Simulation summary

compound & space group & theory & result \\
\hline
La4 O2 Si1 & Cmcm, No. 63 & r²SCAN & number of 2p electrons per oxygen atom in filled states 4.8; occupied O 2p band center relative to the Fermi level -4.82 eV \\
F3 K2 Li1 Mo1 O3 & R3, No. 146 & PET-OMat-S (machine-learned potential) & lowest ω_opt(Γ) (< 0 if imaginary) 72.41 1/cm \\